First-principles data

r2SCAN meta-GGA predicts that a (1 0 0)-oriented Zr4Ru surface [I4/m, tetragonal] (11.7 Å thick film) has an E_surf of 2.00 J/m^2. r2SCAN meta-GGA gives a (10-12)-oriented MnAl3 surface [P-6m2, hexagonal] an E_surf of 1.38 J/m^2. r2SCAN meta-GGA predicts that a (0001)-oriented InGeTe surface [R-3m, rhombohedral] has an E_surf of 0.03 J/m^2. HSE06 hybrid DFT predicts that a (0 1 0)-oriented ZnSiO3 surface [Pnc2, orthorhombic] (14.4 Å thick film) has an E_surf of 0.74 J/m^2. r2SCAN meta-GGA predicts that a (0 0 1)-oriented ZrNbO4 surface [C2/m, monoclinic] has an E_surf of 0.85 J/m^2. r2SCAN meta-GGA predicts that a (0001)-oriented HfZrO surface [P3m1, trigonal] has an E_surf of 1.26 J/m^2. r2SCAN meta-GGA gives a (1 0 0)-oriented Ga2Si2O7 surface [C2/c, monoclinic] an E_surf of 0.87 J/m^2. HSE06 hybrid DFT predicts that a (1 0 0)-oriented Ca2Au2Al surface [C2/c, monoclinic] (9.8 Å thick film) (remark: doubtful: it includes the strain energy of another functional's geometry) has an E_surf of 0.61 J/m^2. r2SCAN+rVV10 gives a (3 1 1)-oriented MgGa2I8 surface [C2/m, monoclinic] an E_surf of 0.14 J/m^2. r2SCAN meta-GGA predicts that a (1 2 1)-oriented Pd6Au5Ge surface [Immm, orthorhombic] has an E_surf of 1.36 J/m^2. r2SCAN meta-GGA gives a (0 1 0)-oriented TaNbFeOsSb2 surface [Pmm2, orthorhombic] (nonmagnetic calculation) (remark: may be polar) an E_surf of 2.14 J/m^2. r2SCAN meta-GGA predicts that a (01-11)-oriented Cs4PrDy2BiSeS7 surface [P3m1, trigonal] has an E_surf of 0.44 J/m^2. r2SCAN meta-GGA predicts that a (10-17)-oriented Nd3HoZr4O14 surface [R-3m, rhombohedral] has an E_surf of 1.31 J/m^2. AM05 gives a (1 1 0)-oriented Sr2AgGa surface [P4/mmm, tetragonal] (13.5 Å thick film) (remark: doubtful: it includes the strain energy of another functional's geometry) an E_surf of 0.64 J/m^2. DFT (PBEsol) predicts that a (0 0 1)-oriented Rh2As surface [Pnma, orthorhombic] has an E_surf of 1.67 J/m^2. r2SCAN meta-GGA predicts that a (11-21)-oriented TmPdZn surface [P-62m, hexagonal] has an E_surf of 1.23 J/m^2.